Simulation summary

CaIn₂S₄ [Cccm, #66], antisite Ca on the In sublattice, in the growth that favours it most by r2SCAN with HSE06 band edges → defect formation energy at mid-gap 1.05 eV
MnFe2ZnN [P4/mmm], neutral Fe-on-Zn antisite, 30-atom cell by PBEsol+DMFT → largest local d moment surviving at long times in the paramagnet 3.017 μB, highest instantaneous on-site magnetic moment of the d electrons 3.296 μB